CrHfKS₄ (P2/m, #10); HSE06; computed least direct gap 2.22 eV; computed band gap with spin-orbit coupling 2.19 eV
Br₆LiRbSr₂ (R3, #146); HSE06; computed least direct gap 5.72 eV; computed band gap with spin-orbit coupling 5.57 eV; computed least direct gap with spin-orbit coupling 5.57 eV